Calculated properties

Q: What does r²SCAN+rVV10 give for BeAl5C2N3 (space group R3m)?
A: The volume of the conventional unit cell (hexagonal axes, 33 atoms) is 337.6 Å³.

Task: estimate the r²SCAN+rVV10 result for RbHgAuSe2 (space group Cmme).
Answer: cell volume V 581.8 Å³ and number of atoms in the cell 20